Computed values

vertical ZrNBr/TiNBr heterostructure of monolayers by r2SCAN+rVV10 -> E_bind 12.1 meV/Å^2, interlayer separation 3.47 Å, interface dipole Δ -0.00193 eV
Pb2TmSbO6 (C2/c) by r²SCAN -> stiffness coefficient c11 205 GPa, stiffness coefficient c12 66.6 GPa, stiffness coefficient c13 107 GPa, stiffness coefficient c22 190 GPa, stiffness coefficient c23 97.2 GPa, stiffness coefficient c33 238 GPa
hexagonal BTe3O3F15 (#176) by r2SCAN+D3(BJ) -> conduction-band effective mass 1.13 m_e
tetragonal Y2Cu4Ga3Si (#115) by r²SCAN -> plasma frequency ω_p 5.48 eV, root-mean-square Fermi velocity 6.76 ×10⁵ m/s, interconnect figure of merit ρλ 11.7 ×10⁻¹⁶ Ω m², smallest principal plasma frequency 4.71 eV, largest principal plasma frequency 5.83 eV, resistivity × MFP along the best axis 10.4 ×10⁻¹⁶ Ω m²
tetragonal V3MoFe2 (#123) by r²SCAN -> optical absorption per unit volume of a small spherical particle in water between 400 and 700 nm 9.8 μm²/μm³, optical absorption per unit volume of a small spherical particle in water between 700 and 1350 nm 4.5 μm²/μm³
orthorhombic Y2HfO5 (#63) by r²SCAN -> density ρ 5.84 g cm⁻³, signed distance to the hull of all other phases (positive above) 50 meV/atom, E_coh 7.43 eV per atom
tetragonal InCrTaO6 (#102) by r2SCAN + spin-orbit coupling -> spin magnetization 0.23 T
tetragonal CuSnSbO6 (#102) by r²SCAN -> Cu-site V_zz 0.40 ×10²¹ V/m², Cu quadrupolar asymmetry parameter η_Q 0.79, magnitude of C_Q(Cu) 2.11 MHz, frequency of the uppermost Cu NQR line 1.16 MHz, Sn-site V_zz -5.38 ×10²¹ V/m², Sn quadrupolar asymmetry parameter η_Q 0.98